zircon-type HfSiO4, N_O–Y_Hf pair
functional: r2SCAN meta-GGA
metastable transition level above valence band (+3/+2): 0.55 eV